DFT results

Compound; Symmetry; Functional; Remark; Polycrystalline longitudinal sound velocity [km/s]; Polycrystalline shear wave velocity [km/s]; Elastic-constant Debye temperature TD [K]
Sr2TaNbF14; Pm; GGA-PBEsol; -; 4.240; 2.326; 327.6
Al3P2As; Imm2, orthorhombic; GGA-PBEsol; -; 7.026; 3.916; 468.3
Zr3Zn; Pmmm, orthorhombic; GGA-PBEsol; -; 4.694; 2.425; 298.7
Ta2Pd3Ru3Si4; I4/mmm; GGA-PBEsol; -; 5.370; 2.362; 330.9
LiCu3; Pmm2, orthorhombic; GGA-PBEsol; -; 4.822; 2.409; 356.5
MgZr3N4; Pm-3m, cubic; PET-OMat-S (machine-learned potential); -; 8.349; 5.041; 729.3
ordered MnSe0.75S0.25; P-43m, cubic; SevenNet-0 (machine-learned potential); not the ground state; 4.322; 1.914; 218.8
ordered BaMg0.75Cd0.25; Im-3m, cubic; GGA-PBEsol; -; 2.913; 1.668; 163.8